Simulation summary

LaPdNiZn in No. 160 by PBEsol → lowest zone-centre optic mode frequency (negative when imaginary) 81.40 cm^-1
Cd2Mn2SeTe3 in No. 156 by r²SCAN (remark: not the ground state) → lowest zone-centre optic mode frequency (negative when imaginary) 24.58 cm^-1
Ag2PbSeTe2 in No. 36 by PET-OMat-S (machine-learned potential) → lowest zone-centre optic mode frequency (negative when imaginary) 18.84 cm^-1
RhGe2 in No. 140 by HISS → lowest zone-centre optic mode frequency (negative when imaginary) 109.8 cm^-1
Ga4Bi2AsSb in No. 156 by MACE-MPA-0 (machine-learned potential) → lowest zone-centre optic mode frequency (negative when imaginary) 28.61 cm^-1
SnSSe in No. 9 by r²SCAN → lowest zone-centre optic mode frequency (negative when imaginary) 52.73 cm^-1, directionally averaged lattice thermal conductivity κL at 300 K 1.984 W m-1 K-1, mean κ_lat of the monoisotopic crystal at T = 300 K 2.016 W m-1 K-1
ordered PtSi0.25Ge0.75 in No. 25 by PBEsol → lowest zone-centre optic mode frequency (negative when imaginary) -44.15 cm^-1
Cs3AsS3 in R3m by PBEsol → lowest zone-centre optic mode frequency (negative when imaginary) 41.32 cm^-1, mean electronic dielectric constant ε∞ 4.226, direction-averaged n(0) 2.056, double refraction (ne − no) -0.115
MoP in Pnma by HSE06 → lowest zone-centre optic mode frequency (negative when imaginary) 171.6 cm^-1
V4Au in No. 87 by PET-OMAD-S (machine-learned potential) → lowest zone-centre optic mode frequency (negative when imaginary) 138.0 cm^-1
YPt2Al in No. 166 by PET-MAD-S 1.6 (machine-learned potential) → lowest zone-centre optic mode frequency (negative when imaginary) 117.4 cm^-1
LiCd2AlSe4 in No. 121 by HSE06 → lowest zone-centre optic mode frequency (negative when imaginary) 56.71 cm^-1
MnSnAl in No. 131 by SevenNet-l3i5 (machine-learned potential) → lowest zone-centre optic mode frequency (negative when imaginary) -32.89 cm^-1
Y3GaO in No. 221 by MACE-MPA-0 (machine-learned potential) → lowest zone-centre optic mode frequency (negative when imaginary) 120.3 cm^-1
Ga4B2As3Sb3 in No. 156 by PBEsol → lowest zone-centre optic mode frequency (negative when imaginary) 31.54 cm^-1
Ga2Al2PAs3 in No. 8 by r²SCAN+D3(BJ) → lowest zone-centre optic mode frequency (negative when imaginary) 72.08 cm^-1, mean electronic dielectric constant ε∞ 9.206, direction-averaged n(0) 3.034
Ca2PbBr6 in No. 12, +2.4% biaxial strain in the (001) plane, other dimensions held by HSE06+D3(BJ) → lowest zone-centre optic mode frequency (negative when imaginary) 13.34 cm^-1
Hf4CuGa in I422, on the lattice of Ta4CuGa by MACE-MPA-0 (machine-learned potential) → lowest zone-centre optic mode frequency (negative when imaginary) 99.69 cm^-1
VRhSb in No. 216, at 7.5 GPa by r²SCAN → lowest zone-centre optic mode frequency (negative when imaginary) 217.6 cm^-1
Cu3Au-type ZnPt3, on the lattice of CoPt3 by PBEsol → lowest zone-centre optic mode frequency (negative when imaginary) 122.0 cm^-1
tin disulfide in No. 227, -2.4% uniaxial strain along [001] by r²SCAN → lowest zone-centre optic mode frequency (negative when imaginary) 61.76 cm^-1
TiAgZnIn in No. 99 by PBEsol → lowest zone-centre optic mode frequency (negative when imaginary) 82.47 cm^-1, ab-plane electron-phonon resistivity at 300 K 18.91 μΩ cm, phonon resistivity ρph parallel to c at T = 300 K 24.06 μΩ cm, electron-phonon interaction constant lambda 0.263, mean free path of electrons at 300 K 7.625 nm
SrMg2S3 in No. 164 by PET-MAD-S 1.6 (machine-learned potential) → lowest zone-centre optic mode frequency (negative when imaginary) 107.6 cm^-1, directionally averaged lattice thermal conductivity κL at 300 K 3.881 W m-1 K-1, basal-plane (⊥ c) lattice thermal conductivity at T = 300 K 4.314 W m-1 K-1, lattice thermal conductivity in the c direction at 300 K 3.014 W m-1 K-1, mean κ_lat of the monoisotopic crystal at T = 300 K 3.938 W m-1 K-1
Cd2Hg2ZnS5 in R3m, +0.75% biaxial strain in the (0001) plane by r²SCAN → lowest zone-centre optic mode frequency (negative when imaginary) 19.27 cm^-1